Computed values

r2SCAN gives hexagonal Rh₆MgSiP₃ in P-6m2 a rhodium 4d occupation number per atom of 8.3, a mean energy of the filled rhodium 4d states measured from the Fermi level of -3.29 eV, a silicon 3p occupation number per atom of 2.7, a mean energy of the filled silicon 3p states measured from the Fermi level of -4.92 eV, a phosphorus 3p occupation number per atom of 3.5 and a mean energy of the filled phosphorus 3p states measured from the Fermi level of -5.29 eV.

r²SCAN+U gives orthorhombic potassium manganese chloride in Pnma a potassium 3p occupation number per atom of 6.0, a band center ε_3p − E_VBM of occupied K states of -12.10 eV, a manganese 3d occupation number per atom of 5.2, a band center ε_3d − E_VBM of occupied Mn states of -2.78 eV, a chlorine 3p occupation number per atom of 5.7 and a band center ε_3p − E_VBM of occupied Cl states of -2.19 eV.

r2SCAN gives cubic Cu₅Y in F-43m an yttrium 4d occupation number per atom of 2.6, a mean energy of the filled yttrium 4d states measured from the Fermi level of -2.70 eV, a copper 3d occupation number per atom of 9.7 and a mean energy of the filled copper 3d states measured from the Fermi level of -3.09 eV.

r2SCAN predicts that La2Au4InAl3 in P-4m2 has a lanthanum 5d occupation number per atom of 2.1, a mean energy of the filled lanthanum 5d states measured from the Fermi level of -2.28 eV, a lanthanum 4f occupation number per atom of 0.1, a mean energy of the filled lanthanum 4f states measured from the Fermi level of -1.92 eV, a gold 5d occupation number per atom of 9.5 and a mean energy of the filled gold 5d states measured from the Fermi level of -5.24 eV.

r2SCAN predicts that orthorhombic Sn₃Pt₂PdYLa₂ in Amm2 has a lanthanum 5d occupation number per atom of 2.2, a mean energy of the filled lanthanum 5d states measured from the Fermi level of -2.78 eV, a lanthanum 4f occupation number per atom of 0.2, a mean energy of the filled lanthanum 4f states measured from the Fermi level of -2.20 eV, an yttrium 4d occupation number per atom of 1.9 and a mean energy of the filled yttrium 4d states measured from the Fermi level of -2.80 eV.

r²SCAN+rVV10 gives monoclinic NpTlBr₄ in C2/c a bromine 4p occupation number per atom of 5.3 and a band center ε_4p − E_VBM of occupied Br states of -3.06 eV.

r2SCAN predicts that rhombohedral Pd₁₂BaSi₆ in R-3m has a barium 5p occupation number per atom of 6.0, a mean energy of the filled barium 5p states measured from the Fermi level of -13.73 eV, a palladium 4d occupation number per atom of 9.3, a mean energy of the filled palladium 4d states measured from the Fermi level of -3.77 eV, a silicon 3p occupation number per atom of 2.8 and a mean energy of the filled silicon 3p states measured from the Fermi level of -4.32 eV.

r²SCAN+U predicts that BaSrFe4O8 in Cmc21 has a barium 5p occupation number per atom of 5.9, a band center ε_5p − E_VBM of occupied Ba states of -10.45 eV, an iron 3d occupation number per atom of 5.8, a band center ε_3d − E_VBM of occupied Fe states of -4.59 eV, an oxygen 2p occupation number per atom of 5.2 and a band center ε_2p − E_VBM of occupied O states of -2.10 eV.

r2SCAN predicts that orthorhombic ZnCo₂La₆ in Immm has a zinc 3d occupation number per atom of 9.9 and a mean energy of the filled zinc 3d states measured from the Fermi level of -6.98 eV.

r2SCAN predicts that tetragonal Pt₂LaO₄ in I4₁/a has a lanthanum 5d occupation number per atom of 1.1, a mean energy of the filled lanthanum 5d states measured from the Fermi level of -4.36 eV, a lanthanum 4f occupation number per atom of 0.2, a mean energy of the filled lanthanum 4f states measured from the Fermi level of -2.92 eV, a platinum 5d occupation number per atom of 8.1 and a mean energy of the filled platinum 5d states measured from the Fermi level of -3.05 eV.

r2SCAN gives Zr4InPN2 in P-6m2 a phosphorus 3p occupation number per atom of 3.8, a mean energy of the filled phosphorus 3p states measured from the Fermi level of -3.60 eV, a nitrogen 2p occupation number per atom of 4.1 and a mean energy of the filled nitrogen 2p states measured from the Fermi level of -5.37 eV.

r2SCAN gives monoclinic Ti₂PaLi₂S₆ in C2/m a protactinium 6d occupation number per atom of 2.8, a protactinium 5f occupation number per atom of 1.7, a mean energy of the filled protactinium 5f states measured from the Fermi level of -2.28 eV, a titanium 3d occupation number per atom of 2.7, a mean energy of the filled titanium 3d states measured from the Fermi level of -2.62 eV and a sulfur 3p occupation number per atom of 4.7.

r2SCAN gives SrCo2Al3 in Cmcm a cobalt 3d occupation number per atom of 7.9, a mean energy of the filled cobalt 3d states measured from the Fermi level of -2.22 eV, an aluminum 3p occupation number per atom of 2.5 and a mean energy of the filled aluminum 3p states measured from the Fermi level of -2.96 eV.

r2SCAN gives hexagonal Pt₂Mg₄GeSi in P-6m2 a platinum 5d occupation number per atom of 9.2, a mean energy of the filled platinum 5d states measured from the Fermi level of -4.71 eV, a germanium 4s occupation number per atom of 1.6, a mean energy of the filled germanium 4s states measured from the Fermi level of -9.67 eV, a germanium 4p occupation number per atom of 3.6 and a mean energy of the filled germanium 4p states measured from the Fermi level of -4.15 eV.

r²SCAN+rVV10 predicts that triclinic C₁₄H₃₄CuN₄O₁₈S₂ in P-1 has a nitrogen 2p occupation number per atom of 3.6, a band center ε_2p − E_VBM of occupied N states of -6.95 eV, a hydrogen 1s occupation number per atom of 0.5, a band center ε_1s − E_VBM of occupied H states of -7.41 eV, a copper 3d occupation number per atom of 9.2 and a band center ε_3d − E_VBM of occupied Cu states of -2.02 eV.

r²SCAN+rVV10 predicts that Hg2AsCl2 in C2/m has a chlorine 3p occupation number per atom of 5.7 and a band center ε_3p − E_VBM of occupied Cl states of -1.78 eV.

r2SCAN gives cubic AuPd₃B in Pm-3m a palladium 4d occupation number per atom of 9.2, a mean energy of the filled palladium 4d states measured from the Fermi level of -3.08 eV, a gold 5d occupation number per atom of 9.8, a mean energy of the filled gold 5d states measured from the Fermi level of -3.37 eV, a boron 2p occupation number per atom of 2.3 and a mean energy of the filled boron 2p states measured from the Fermi level of -4.93 eV.

r2SCAN predicts that orthorhombic AlIr₄Sc₃ in Pmmm has a scandium 3d occupation number per atom of 1.9, a mean energy of the filled scandium 3d states measured from the Fermi level of -3.29 eV, an iridium 5d occupation number per atom of 8.1, a mean energy of the filled iridium 5d states measured from the Fermi level of -3.35 eV, an aluminum 3p occupation number per atom of 2.3 and a mean energy of the filled aluminum 3p states measured from the Fermi level of -4.42 eV.

r2SCAN gives tetragonal Pt₄Pd₂Y₂Si in I4/mmm an yttrium 4d occupation number per atom of 1.9, a mean energy of the filled yttrium 4d states measured from the Fermi level of -3.73 eV, a palladium 4d occupation number per atom of 9.3, a mean energy of the filled palladium 4d states measured from the Fermi level of -3.61 eV, a platinum 5d occupation number per atom of 9.1 and a mean energy of the filled platinum 5d states measured from the Fermi level of -3.81 eV.

r2SCAN gives Ba6Pd2PtAu in R3 a gold 5d occupation number per atom of 9.9 and a mean energy of the filled gold 5d states measured from the Fermi level of -4.67 eV.

r²SCAN+rVV10 predicts that orthorhombic La₂GeSb in Cmcm has a lanthanum 5d occupation number per atom of 2.1, a lanthanum 4f occupation number per atom of 0.1, a mean energy of the filled lanthanum 4f states measured from the Fermi level of -1.64 eV, a germanium 4s occupation number per atom of 1.4, a mean energy of the filled germanium 4s states measured from the Fermi level of -8.13 eV and a germanium 4p occupation number per atom of 2.8.

r2SCAN predicts that tetragonal GaRh₅Sc₂B₂ in P4/mbm has a scandium 3d occupation number per atom of 1.7, a mean energy of the filled scandium 3d states measured from the Fermi level of -2.82 eV, a rhodium 4d occupation number per atom of 8.3, a mean energy of the filled rhodium 4d states measured from the Fermi level of -3.18 eV, a gallium 4s occupation number per atom of 1.1 and a mean energy of the filled gallium 4s states measured from the Fermi level of -7.41 eV.

r²SCAN+rVV10 predicts that orthorhombic Ga₂La₅Te₂ in Cmce has a gallium 4p occupation number per atom of 2.2, a mean energy of the filled gallium 4p states measured from the Fermi level of -1.15 eV, a tellurium 5s occupation number per atom of 1.6, a mean energy of the filled tellurium 5s states measured from the Fermi level of -12.02 eV, a tellurium 5p occupation number per atom of 4.4 and a mean energy of the filled tellurium 5p states measured from the Fermi level of -3.80 eV.

r2SCAN gives ScAg6Si2 in P4/mmm a scandium 3d occupation number per atom of 1.9, a mean energy of the filled scandium 3d states measured from the Fermi level of -1.99 eV, a silver 4d occupation number per atom of 9.8, a mean energy of the filled silver 4d states measured from the Fermi level of -5.13 eV, a silicon 3p occupation number per atom of 3.3 and a mean energy of the filled silicon 3p states measured from the Fermi level of -3.81 eV.

r2SCAN gives orthorhombic ordered SrGa₀.₂₅Al₀.₇₅ in Pmm2 a gallium 4s occupation number per atom of 1.4, a mean energy of the filled gallium 4s states measured from the Fermi level of -5.95 eV, a gallium 4p occupation number per atom of 3.0, a mean energy of the filled gallium 4p states measured from the Fermi level of -1.43 eV, an aluminum 3p occupation number per atom of 2.9 and a mean energy of the filled aluminum 3p states measured from the Fermi level of -1.36 eV.

r²SCAN+U predicts that ZnCrAs2O7 in P21/c has a zinc 3d occupation number per atom of 9.9, a band center ε_3d − E_VBM of occupied Zn states of -6.31 eV, a chromium 3d occupation number per atom of 4.3, a band center ε_3d − E_VBM of occupied Cr states of -1.42 eV, an arsenic 4s occupation number per atom of 0.5 and a band center ε_4s − E_VBM of occupied As states of -11.36 eV.

r2SCAN predicts that orthorhombic Ga₃IrScY₂Ge₂ in Amm2 has an yttrium 4d occupation number per atom of 2.2, a mean energy of the filled yttrium 4d states measured from the Fermi level of -3.08 eV, a scandium 3d occupation number per atom of 1.8, a mean energy of the filled scandium 3d states measured from the Fermi level of -2.40 eV, an iridium 5d occupation number per atom of 8.0 and a mean energy of the filled iridium 5d states measured from the Fermi level of -3.30 eV.

r2SCAN predicts that monoclinic Ti₄La₂O₁₁ in C2/c has an oxygen 2p occupation number per atom of 4.8 and a band center ε_2p − E_VBM of occupied O states of -1.87 eV.

r²SCAN+rVV10 gives monoclinic Ac₂CeRb₃Te₆ in C2/m a rubidium 4p occupation number per atom of 6.0, a band center ε_4p − E_VBM of occupied Rb states of -11.41 eV, a cerium 5d occupation number per atom of 1.7, a cerium 4f occupation number per atom of 1.2, a band center ε_4f − E_VBM of occupied Ce states of -0.13 eV and an actinium 6d occupation number per atom of 1.8.

r2SCAN predicts that cubic WV₃ in Fm-3m has a vanadium 3d occupation number per atom of 3.9, a mean energy of the filled vanadium 3d states measured from the Fermi level of -1.52 eV, a tungsten 5d occupation number per atom of 5.2 and a mean energy of the filled tungsten 5d states measured from the Fermi level of -2.17 eV.

r²SCAN+rVV10 predicts that Ba2PdCuSb2 in P-6m2 has an antimony 5s occupation number per atom of 1.7, a mean energy of the filled antimony 5s states measured from the Fermi level of -9.00 eV, an antimony 5p occupation number per atom of 4.4 and a mean energy of the filled antimony 5p states measured from the Fermi level of -2.06 eV.

r²SCAN+rVV10 gives Y4SnAsTe2 in P2/m an yttrium 4d occupation number per atom of 2.0, a tin 5s occupation number per atom of 1.3, a mean energy of the filled tin 5s states measured from the Fermi level of -7.59 eV, a tin 5p occupation number per atom of 3.2, a mean energy of the filled tin 5p states measured from the Fermi level of -1.87 eV and an arsenic 4s occupation number per atom of 1.5.